r2SCAN+rVV10 predicts that AcPuSe2 [R-3m] has an energy above hull of 13 meV/atom, a cohesive energy of 5.26 eV/atom, a states at Fermi level of 0.78 per eV per atom, an unenhanced Sommerfeld coefficient of 7.36 mJ/(mol K²), a density of 9.19 g/cm³ and a formation energy with spin-orbit coupling of -1.981 eV/atom.
r2SCAN predicts that Au10In3 with Fe on 4 of 20 Au sites (remark: it fails the test of stability) has a volume change on forming from the elements of -5.11 %, a heat of formation of -0.0547 eV/atom and an energy above competing phases of 0.0763 eV/atom.
r2SCAN gives Au2RhCa8 [C2/m, no. 12] an energy above hull of 59 meV/atom, a cohesive energy of 3.05 eV/atom, a states at Fermi level of 0.71 per eV per atom, an unenhanced Sommerfeld coefficient of 18.5 mJ/(mol K²), a density of 3.77 g/cm³ and a formation energy with spin-orbit coupling of -0.422 eV/atom.
r2SCAN gives Co2DyB2 [I4/mmm, no. 139] a vibrational entropy (50 K) of 6.5 J/(mol K), a vibrational entropy (100 K) of 26.0 J/(mol K), a vibrational entropy (200 K) of 67.0 J/(mol K), a vibrational entropy (298 K) of 102.0 J/(mol K), a vibrational entropy (600 K) of 177.5 J/(mol K) and a vibrational entropy (1000 K) of 238.5 J/(mol K).
r2SCAN predicts that Sc2Cu2Ga [P4/mbm] has an energy above hull of 47 meV/atom, a cohesive energy of 4.13 eV/atom, a states at Fermi level of 0.70 per eV per atom, an unenhanced Sommerfeld coefficient of 8.20 mJ/(mol K²) and a density of 5.68 g/cm³.
r2SCAN predicts that Rh3Sb [P63/mmc, no. 194] has an energy above hull of 61 meV/atom, a cohesive energy of 4.94 eV/atom, a states at Fermi level of 0.71 per eV per atom, an unenhanced Sommerfeld coefficient of 6.72 mJ/(mol K²), a density of 11.8 g/cm³ and a formation energy with spin-orbit coupling of -0.213 eV/atom.
r2SCAN predicts that Ba2Rh2Zn [Immm] has an energy above hull of 18 meV/atom, a cohesive energy of 3.60 eV/atom, a states at Fermi level of 0.37 per eV per atom, an unenhanced Sommerfeld coefficient of 4.35 mJ/(mol K²) and a density of 7.35 g/cm³.
r2SCAN predicts that spinel silicon nitride (Si3N4) has an isochoric heat capacity (50 K) of 0.7 J/(mol K), an isochoric heat capacity (100 K) of 10.5 J/(mol K), an isochoric heat capacity (200 K) of 52.5 J/(mol K), an isochoric heat capacity (298 K) of 91.0 J/(mol K), an isochoric heat capacity (600 K) of 144.9 J/(mol K) and an isochoric heat capacity (1000 K) of 163.1 J/(mol K). Experimentally, Si3N4 (phase not stated) has a heat capacity of 98 J/(mol K) (ceramic, 298 K, sintered).
r2SCAN+rVV10 predicts that MgGa2Te4 [R-3m] has a vibrational entropy (50 K) of 51.8 J/(mol K), a vibrational entropy (100 K) of 122.5 J/(mol K), a vibrational entropy (200 K) of 223.3 J/(mol K), a vibrational entropy (298 K) of 288.4 J/(mol K), a vibrational entropy (600 K) of 407.4 J/(mol K) and a vibrational entropy (1000 K) of 496.3 J/(mol K).
r2SCAN+rVV10 predicts that Bi3Y4P [Cmmm, no. 65] has an energy above hull of 61 meV/atom, a cohesive energy of 4.84 eV/atom, a states at Fermi level of 0.13 per eV per atom, an unenhanced Sommerfeld coefficient of 2.40 mJ/(mol K²), a density of 7.28 g/cm³ and a formation energy with spin-orbit coupling of -1.257 eV/atom.
r2SCAN, quasi-harmonic to first order, at constant pressure, with the electrons' part, if any gives Os4ReZr5 [R-3m, no. 166] a heat capacity at constant pressure at 300 K by r2SCAN of 239 J/(mol K).
PBEsol+DMFT predicts that CsCl-type HfNi has an electronic heat capacity coefficient γ of 4.384 mJ/(mol K²).
r2SCAN+rVV10 gives BiLa6P2Se3 [C2/m, no. 12] an energy above hull of 37 meV/atom, a cohesive energy of 5.58 eV/atom, a states at Fermi level of 0.39 per eV per atom, an unenhanced Sommerfeld coefficient of 10.9 mJ/(mol K²), a density of 6.33 g/cm³ and a formation energy with spin-orbit coupling of -1.982 eV/atom.
r2SCAN gives Cr2WV [Fm-3m, no. 225] an energy above hull of 91 meV/atom, a cohesive energy of 4.85 eV/atom, a states at Fermi level of 0.51 per eV per atom, an unenhanced Sommerfeld coefficient of 4.80 mJ/(mol K²), a density of 10.68 g/cm³ and a formation energy with spin-orbit coupling of 0.056 eV/atom.
r2SCAN+rVV10, harmonic gives PtK2Te2 [Cmc21, no. 36] a top of the phonon spectrum by r2SCAN of 188 cm⁻¹, a vibrational entropy at 298 K by r2SCAN of 223.0 J/(mol K), a most imaginary phonon (negative, or 0 if there is none) by r2SCAN of 0 cm⁻¹, a mean frequency of Te's vibrations by r2SCAN of 110 cm⁻¹ and a mean force constant of Te by r2SCAN of 111 N/m.
r2SCAN predicts that KSH (potassium hydrosulfide) [P21/m, no. 11] has an isochoric heat capacity (50 K) of 24.3 J/(mol K), an isochoric heat capacity (100 K) of 42.6 J/(mol K), an isochoric heat capacity (200 K) of 56.7 J/(mol K), an isochoric heat capacity (298 K) of 61.5 J/(mol K), an isochoric heat capacity (600 K) of 65.7 J/(mol K) and an isochoric heat capacity (1000 K) of 68.7 J/(mol K). As measured, KSH (R-3m) has a heat capacity of 75.3 J/(mol K) (298 K).